r2SCAN+rVV10 run on C4H8N4O2 in P-1 finished: electron density-of-states effective mass = 4.3 m0, conduction-band effective DOS at room temperature = 2.2e+20 per cm³, energy offset of the second conduction band from the first = 0.19 eV, hole effective mass = 5.2 m0, mdh* = 5.6 m0, valence-band effective DOS at room temperature = 3.3e+20 per cm³
r2SCAN+rVV10 run on film of AuSn₄(001) on Sm₂O₂S(0001) (remark: this method failed a lab check: work of separation) finished: work of separation = 0.56 J m-2